MgNi2SbO6 (R3) by r2SCAN+U => spin contribution to the total magnetic moment with SOC 3.00 μB per formula unit